DFT results

With r2SCAN, we obtain for tetragonal MgCu$_{4}$P$_{3}$ [P4/mmm] an avg. Im ε$_{inter}$ for λ from 800 to 2500 nm of 13. Calculations on monoclinic YRhGe$_{3}$ [P2/m] with r2SCAN yield an avg. Im ε$_{inter}$ for λ from 800 to 2500 nm of 25. With r2SCAN, we obtain for FeRh4Ge2 [R-3m] an avg. Im ε$_{inter}$ for λ from 800 to 2500 nm of 27. With r2SCAN, we obtain for hexagonal YZr$_{11}$ [P6/mmm] an avg. Im ε$_{inter}$ for λ from 800 to 2500 nm of 52. With r2SCAN, we obtain for Ba2PdZn3Sn4 [P-4m2] an avg. Im ε$_{inter}$ for λ from 800 to 2500 nm of 31. Calculations on orthorhombic PuSi (plutonium monosilicide) [Pnma] with r2SCAN yield an avg. Im ε$_{inter}$ for λ from 800 to 2500 nm of 21. With r2SCAN, we obtain for orthorhombic Ho$_{3}$Cu$_{4}$Si$_{4}$ [Immm] an avg. Im ε$_{inter}$ for λ from 800 to 2500 nm of 19. Calculations on tetragonal FeNiPt$_{2}$ [P4/mmm] with r2SCAN yield an avg. Im ε$_{inter}$ for λ from 800 to 2500 nm of 31.